compound & space group & system & method & remark & result \\
\hline
Sc$_{3}$Ir & #63 & - & r2SCAN meta-GGA & - & plasma frequency 2.51 eV; rms Fermi velocity 2.33 ×10⁵ m/s; resistivity times mean free path 19.5 ×10⁻¹⁶ Ω m²; lowest plasma frequency 1.61 eV; highest plasma frequency 3.21 eV; resistivity times mean free path along best axis 12.0 ×10⁻¹⁶ Ω m² \\
HgInPSe & #160 & - & r²SCAN with spin–orbit coupling & The undoped crystal's own electrons and holes change the coefficient by 10 μV/K or more up to 10¹⁸ per cm³ at 300 K, up to 10¹⁹ at 600 K and up to 10¹⁹ at 900 K, and the second set's often at heavier doping and lower temperature too. Those values, of which some even have their sign reversed, hang on the gap, and on giving electrons and holes the same relaxation time. r2SCAN usually makes a gap too narrow. HSE06 gives these bands a gap of 0.55 eV & undoped Seebeck coefficient with scattering by density of states (300 K) -298 μV/K; undoped Seebeck coefficient with scattering by density of states (600 K) -140 μV/K; undoped Seebeck coefficient with scattering by density of states (900 K) -95 μV/K \\
WAs$_{2}$ & #12 & - & r2SCAN meta-GGA & metallic, and in good metals electrons carry most of the heat & electronic thermal conductivity by Wiedemann Franz at 300 K 11 W/(m K); bulk over shear modulus 1.67; longitudinal sound speed 5.14 km/s; transverse sound speed 2.96 km/s; mean sound speed 3.29 km/s; Debye temperature 381 K; minimum lattice thermal conductivity 0.93 W/(m K) \\
GdMgGa & P-62m & - & r2SCAN meta-GGA & - & net magnetic moment 0.0 μB/atom \\
FeIn$_{4}$Si$_{5}$ & #25 & - & r2SCAN meta-GGA & - & largest atomic moment 0.16 μB; magnetisation 0.00 T; size of the spin polarisation at Fermi level 8 %; lead of parallel spins over the best other order 31 meV per magnetic atom \\
Zr2Ni2Au & P4/mbm & (101) surface, 10.4 Å film & r2SCAN meta-GGA & - & density of states within about 0.2 eV of the Fermi level 0.733 states/eV per atom \\
SrZnGe$_{3}$ & #107 & - & r2SCAN meta-GGA & - & nearest neighbours (Zn–Ge) 2.51 Å; nearest neighbours (Sr–Ge) 3.38 Å \\
BiGaTeO$_{6}$ & #149 & - & r2SCAN meta-GGA & - & strongest Raman line 705 cm-1; strongest Raman line percent of area 59; strongest Raman line efficiency 490 ×10⁻⁹ per cm per sr; total Raman efficiency 830 ×10⁻⁹ per cm per sr; mean electronic permittivity 4.66 \\
NbAuB & Cmcm & - & r2SCAN meta-GGA & - & nearest neighbours (B–B) 1.72 Å; nearest neighbours (Nb–B) 2.36 Å; nearest neighbours (Au–B) 2.74 Å \\
Bi2Sb2STe5 & P2/m & - & rev-vdW-DF2 & - & formation energy -0.2 eV/atom \\
LuAlTe$_{3}$ & #58 & - & HSE06+D3 & - & calculated least direct gap 1.47 eV; calculated band gap with spin-orbit coupling 1.17 eV; density 6.20 g/cm³; energy above competing phases 17 meV/atom \\
LaNiHf2N4 & Cmcm & - & r2SCAN meta-GGA & - & calculated band gap 0.0 eV \\
CuTaO$_{3}$ & #62 & valence-band holes & r²SCAN with spin–orbit coupling & The undoped crystal's own electrons and holes change the coefficient by 10 μV/K or more up to 10¹⁸ per cm³ at 600 K and up to 10²⁰ at 900 K, and the second set's often at heavier doping and lower temperature too. Those values, of which some even have their sign reversed, hang on the gap, and on giving electrons and holes the same relaxation time. r2SCAN usually makes a gap too narrow. HSE06 gives these bands a gap of 2.03 eV; The holes are so heavy that they may hop rather than move in bands, which the calculation assumes & highest power factor over relaxation time (300 K) 14 ×10¹⁰ W/(m K² s); highest power factor over relaxation time (600 K) 15 ×10¹⁰ W/(m K² s); highest power factor over relaxation time (900 K) 13 ×10¹⁰ W/(m K² s) \\
melt-quenched amorphous Al$_{2}$HfO$_{5}$ & - & C-on-Al substitution (CAl), arithmetic mean over sites & HSE06 hybrid DFT & this method missed its lab check; a learned potential made the glass & vertical level above valence band (charge 0 to +1) 2.08 eV; vertical level below conduction band (charge 0 to +1) 3.65 eV; vertical level above valence band (charge -1 to 0) 0.33 eV; vertical level below conduction band (charge -1 to 0) 5.45 eV \\
Pt4NiCuGa2 & P4/mmm & - & HSE06 hybrid DFT & without LO-TO splitting & highest zone-center phonon frequency 232 cm-1 \\
SrCdO2 & Pnma & on the lattice of SrZnO2 & r²SCAN+D3(BJ)-ATM & - & static dielectric constant 11 \\
edgarbaileyite (Hg$_{6}$Si$_{2}$O$_{7}$) & - & calculated at 300 K & r2SCAN meta-GGA & - & median speed (heat carriers along the worst direction) 0.91 km/s; median lifetime (heat carriers along the worst direction) 9.7 ps \\
ZnCrAs$_{2}$O$_{7}$ & #14 & - & r²SCAN+U & - & mean electron effective mass 0.39 m_e \\
LiN$_{3}$ & #166 & under +1.12% shear between [0001] and [1$\bar{1}$00] & DFT (PBEsol) & - & mean distance to the nearest neighbour 1.439 Å; shortest distance from Li to its first shell of neighbours 2.213 Å; longest distance from Li to its first shell of neighbours 2.230 Å \\
GaN/a-Al$_{0.9}$Ga$_{0.1}$O$_{1.09}$N$_{0.27}$ interface & - & - & dielectric-dependent PBE0 & a learned potential made the glass & calculated insulator gap 5.751 eV \\
Cs$_{2}$Pd$_{2}$PtSe$_{4}$ & #69 & ε$_{biax}$ = +1.5% in the (010) plane & r2SCAN meta-GGA & - & lattice constant a 6.617 Å; lattice constant b 11.25 Å; lattice constant c 14.62 Å; density 6.038 g/cm³; mean distance to the nearest neighbour 2.766 Å; shortest distance from Cs to its first shell of neighbours 3.799 Å \\
Heusler Ni2VSn & Fm-3m & - & RPBE & - & formation energy -0.1 eV/atom \\
CrMn$_{3}$Co$_{4}$ & #139 & - & r2SCAN meta-GGA & - & shear modulus 105 GPa; Young's modulus 258 GPa; Poisson ratio 0.23; density 7.92 g/cm³; hydrostatic bulk modulus 160 GPa; universal anisotropy index 0.83 \\
Co$_{6}$ZnIn$_{5}$ & #65 & - & r2SCAN meta-GGA & - & calculated band gap 0.0 eV \\